Computed values

CuNiSr$_2$As$_2$ [P$\bar{6}$m2, no. 187]; HSE; unit cell volume (6 atoms): 132.3 Å³
In$_2$CuAgS$_4$ [C2, no. 5]; GGA-PBEsol; unit cell volume: 356.0 Å³; number of formula units Z: 2
Ca4P2O [I4/mmm]; PET-MAD-S 1.6 (machine-learned potential); unit cell volume (Z = 2): 303.0 Å³
In$_4$BrCl$_3$ [Pmn2$_1$, no. 31]; r2SCAN+rVV10; unit cell volume: 484.5 Å³; number of atoms in the cell: 16
As$_5$P$_3$ [P1, no. 1]; rVV10; unit cell volume (Z = 1): 184.9 Å³
In$_2$TeS$_4$ [I$\bar{4}$, no. 82]; r2SCAN+rVV10; unit cell volume: 367.9 Å³; number of atoms in the cell: 14
PrCe$_3$ [Pm$\bar{3}$m, no. 221]; r²SCAN; unit cell volume: 129.8 Å³; number of formula units Z: 1
AlSrSi [P$\bar{6}$m2, no. 187]; r²SCAN; unit cell volume: 373.8 Å³; number of formula units Z: 5
Al$_3$InPSb$_3$ [R3m, no. 160]; r²SCAN; unit cell volume (hexagonal axes): 678.1 Å³; number of atoms in the cell: 24; volume per atom: 28.25 Å³
TiZrAs [I4/mmm, no. 139]; GGA-PBEsol; unit cell volume (12 atoms): 206.3 Å³; volume per atom: 17.20 Å³
MoTaLiO$_6$ [P$\bar{4}$2$_1$m, no. 113]; r²SCAN; unit cell volume (18 atoms): 201.6 Å³
Sr$_4$GeSeI$_2$ [P2/m, no. 10]; PBE0; unit cell volume (Z = 1): 295.5 Å³